First-principles data

PET-MAD-S 1.6 (machine-learned potential) predicts that TaNbAsBi (space group Cm) has a conventional cell volume (16 atoms) of 320.5 Å³.
AM05 predicts that Ag4AuIn (space group P3m1) has a unit cell volume (Z = 1) of 105.9 Å³.
PBEsol gives AgAl4 (space group R-3m) a cell volume (hexagonal axes, 15 atoms) of 243.4 Å³.
PBEsol+U predicts that ZnTiF6 (space group Fm-3m) has a conventional cell volume of 467.0 Å³, a number of atoms in the cell of 32 and a volume per atom of 14.59 Å³.
MACE-MPA-0 (machine-learned potential) predicts that Mn3NiN (space group P-4m2) (remark: doubtful) has a cell volume V (5 atoms) of 52.81 Å³.
PET-OMat-S (machine-learned potential) predicts that Ga5AlSb6 (space group Cm) has a cell volume (Z = 2) of 722.0 Å³.
MACE-MPA-0 (machine-learned potential) gives rock salt barium sulfide a unit cell volume (Z = 4) of 270.0 Å³.
PBEsol predicts that Rb2KCu3AsP (space group R3m) has a unit cell volume (hexagonal axes) of 602.7 Å³ and a number of atoms in the cell of 24.
PBEsol predicts that BaGe2O6Pb (space group Fm-3m) has a volume of the unit cell (Z = 4) of 465.4 Å³.
LDA predicts that Cd4S2SeTe (space group I-42m) has a volume of the conventional unit cell of 432.1 Å³, a number of formula units Z of 2 and a volume per atom of 27.00 Å³.
GFN1-xTB (tight binding) predicts that Ga4NAs3 (space group R3m) has a conventional cell volume (hexagonal axes) of 507.5 Å³ and a number of formula units Z of 3.
r2SCAN+rVV10 predicts that VO2F (vanadium dioxyfluoride) (space group P212121) has a cell volume V of 188.8 Å³ and a number of atoms in the cell of 16.
r²SCAN gives InMn3Pd12 (space group P4/mmm) a unit cell volume of 242.1 Å³ and a number of atoms in the cell of 16.
PBEsol gives Na2CrO4 (sodium chromate) (space group I-42m) a cell volume V of 246.1 Å³ and a number of atoms in the cell of 14.
PET-MAD-S 1.6 (machine-learned potential) predicts that HfSiO4 (space group F-43m) has a cell volume V (Z = 4) of 549.5 Å³.
r²SCAN predicts that AgSc2 (space group I4/mmm) has a cell volume of 129.5 Å³, a number of atoms in the cell of 6 and a volume per atom of 21.58 Å³.
r2SCAN+rVV10 gives ordered Rb0.5K0.5AlCl4 (space group R-3) a conventional cell volume (hexagonal axes) of 1033 Å³ and a number of atoms in the cell of 36.
PBEsol predicts that tetragonal barium titanate has a volume of the conventional unit cell of 64.06 Å³, a number of atoms in the cell of 5 and a volume per atom of 12.81 Å³.
rev-vdW-DF2 predicts that ordered Mg0.25Zn0.75S0.5Te0.5 (space group R3m) has a cell volume V (hexagonal axes, 24 atoms) of 604.1 Å³.
PBE gives CrNb5Sn5 (space group Immm) a volume of the conventional unit cell (Z = 4) of 894.1 Å³ and a volume per atom of 20.32 Å³.
PBEsol+D3 predicts that Ga2P2Sr (space group P63/mmc) has a unit cell volume of 218.1 Å³ and a number of atoms in the cell of 10.
r²SCAN predicts that K2(NO3)I (space group R32) has a unit cell volume (hexagonal axes) of 538.0 Å³, a number of formula units Z of 3 and a volume per atom of 25.62 Å³.
r²SCAN predicts that L12 Ir3Nb has a unit cell volume (Z = 1) of 59.28 Å³.
r²SCAN predicts that NaIn2Bi (space group P4/mmm) has a volume of the conventional unit cell (Z = 1) of 107.9 Å³ and a volume per atom of 26.98 Å³.